Task: estimate the DFT (PBE) result for ordered Sn0.25Si0.25Ge0.5 (I-42d, no. 122).
Answer: volume of the conventional unit cell 408.9 Å³, number of atoms in the cell 16 and volume per atom 25.55 Å³